Calculated properties

Compound & Symmetry & Theory & Remark & Result \\
\hline
hexagonal B$_{6}$NbTi$_{2}$ & P6/mmm, No. 191 & r2SCAN meta-GGA & - & conventional cell volume (Z = 1) 78.75 Å³; volume per atom 8.750 Å³ \\
monoclinic Ge$_{5}$Si$_{3}$ & Pm, No. 6 & DFT (PBE) & - & conventional cell volume 359.7 Å³; number of atoms in the cell 16 \\
triclinic Ag$_{5}$AuSb$_{4}$Sn$_{4}$ & P$\bar{1}$, No. 2 & DFT (PBEsol) & doubtful: the cells may differ in a second way, such as a distortion that only some of them made, so their differences needn't come from the stated change & conventional cell volume (Z = 1) 327.8 Å³ \\
monoclinic CdCl$_{2}$·H$_{2}$O & C2/m, No. 12 & r²SCAN+rVV10 & - & conventional cell volume 801.6 Å³; number of atoms in the cell 48 \\
half-Heusler CoSbZr & - & r2SCAN meta-GGA & - & conventional cell volume (Z = 4) 223.2 Å³ \\
rhombohedral O$_{12}$Sc$_{4}$Ti$_{3}$ & R$\bar{3}$, No. 148 & r²SCAN+D3(BJ) & - & conventional cell volume (hexagonal axes) 600.5 Å³; number of formula units Z 3; volume per atom 10.53 Å³ \\
rhombohedral Sb$_{2}$SeTe$_{2}$ & R3m, No. 160 & rev-vdW-DF2 & - & conventional cell volume (hexagonal axes, 15 atoms) 458.9 Å³ \\
HoFe4Al8 & I4/mmm & r2SCAN meta-GGA & - & conventional cell volume 377.5 Å³; number of atoms in the cell 26 \\